| formula | symmetry | method | unit cell volume [Å³] | number of formula units Z | volume per atom [Å³] |
|---|---|---|---|---|---|
| Al2SeS | P2/m, No. 10 | r²SCAN+D4 | 189.1 | 2 | 23.64 |